With r2SCAN+rVV10, we obtain for monoclinic HfSSe [No. 12] a conventional cell volume of 285.6 Å³ and a number of atoms in the cell of 12. Calculations on monoclinic SrMnN2 [No. 4] with DFT-r2SCAN yield a unit cell volume (16 atoms) of 224.6 Å³. With DFT-PBEsol, we obtain for tetragonal LiSr2NSe [No. 123] a unit cell volume of 105.3 Å³ and a number of formula units Z of 1. With SevenNet-0 (machine-learned potential), we obtain for cubic Cr3In [No. 223] a volume of the conventional unit cell (Z = 2) of 111.7 Å³ and a volume per atom of 13.96 Å³. With AM05, we obtain for VGe2 [I4/mmm] a unit cell volume of 85.06 Å³ and a number of atoms in the cell of 6. Calculations on cubic InAuSn [No. 216] with r2SCAN+rVV10 yield a unit-cell volume (12 atoms) of 287.7 Å³. With DFT-r2SCAN, we obtain for tetragonal AgBO2 [No. 122] a volume of the conventional unit cell (16 atoms) of 147.5 Å³. With MACE-MPA-0 (machine-learned potential), we obtain for trigonal MgCdZn2O4 [No. 156] a volume of the unit cell (8 atoms) of 107.3 Å³ and a volume per atom of 13.42 Å³. Calculations on W3MoS8 [Pmm2] with rVV10 yield a cell volume of 223.1 Å³, a number of formula units Z of 1 and a volume per atom of 18.59 Å³. With HSE03, we obtain for TaIrAl [I4mm] a unit cell volume of 90.92 Å³, a number of atoms in the cell of 6 and a volume per atom of 15.15 Å³. Calculations on CrPdNi6 [P4/mmm] with DFT-PBEsol yield a volume of the unit cell of 87.82 Å³ and a number of formula units Z of 1. With HISS, we obtain for orthorhombic Au2B [No. 58] a cell volume (6 atoms) of 92.10 Å³.